First-principles data

With r²SCAN, we obtain for SrRhGe2 in Cmcm a cell volume of 338.1 Å³, a number of atoms in the cell of 16 and a volume per atom of 21.13 Å³. With rVV10, we obtain for C3H20N4Se10 in Fmm2 a cell volume of 2321 Å³ and a number of formula units Z of 4. With r²SCAN, we obtain for vanadium diantimonide in I4/mcm a cell volume of 257.5 Å³, a number of formula units Z of 4 and a volume per atom of 21.46 Å³. With PET-OMAD-S (machine-learned potential), we obtain for CdTl4P4S in R3m a cell volume (hexagonal axes) of 802.2 Å³ and a number of formula units Z of 3. With r²SCAN, we obtain for Co3GeN in Cmcm a cell volume (Z = 4) of 205.6 Å³. With MACE-MPA-0 (machine-learned potential), we obtain for Al2BN3 in Cmc21 a cell volume of 211.5 Å³ and a number of atoms in the cell of 24. With PBEsol, we obtain for manganese monoarsenide in P63/mmc a cell volume (Z = 2) of 59.12 Å³. With HSE06+D3, we obtain for Sr2Bi2S5 in P-3m1 a cell volume of 228.7 Å³, a number of formula units Z of 1 and a volume per atom of 25.41 Å³. With PBEsol, we obtain for PdB3 in P-6m2 a cell volume of 34.14 Å³ and a number of formula units Z of 1. Calculations on InGa2P2As in I-4m2 with GFN1-xTB (tight binding) yield a cell volume of 283.8 Å³ and a number of formula units Z of 2. With PBE, we obtain for NdCr4B in P6/mmm a cell volume (12 atoms) of 167.5 Å³. With PET-OMAD-S (machine-learned potential), we obtain for La2AuZnSi2 in P-6m2 a cell volume (6 atoms) of 133.0 Å³. With PBE+D3(BJ), we obtain for WReS2Se2 in Pm a cell volume of 221.0 Å³, a number of atoms in the cell of 12 and a volume per atom of 18.42 Å³. Calculations on HgCdSeTe in Fmm2 with PET-OMat-S (machine-learned potential) yield a cell volume of 2139 Å³ and a number of formula units Z of 16. With HISS, we obtain for Ru2Si in P-62m a cell volume (9 atoms) of 116.8 Å³. Calculations on MgHg(SH)SCl in P21/m with HSE06+D3 yield a cell volume (Z = 2) of 243.0 Å³.